Simulation summary

PBE run on InGaAsSb (Pmm2) finished: cell volume V = 120.5 Å³, number of formula units Z = 1